DFT results

r²SCAN gives TiZrMg₂ (P4mm) a mean Bader basin volume (Mg) of 16.9 Å³, a mean Bader basin volume (Zr) of 28.7 Å³ and a mean Bader basin volume (Ti) of 22.7 Å³.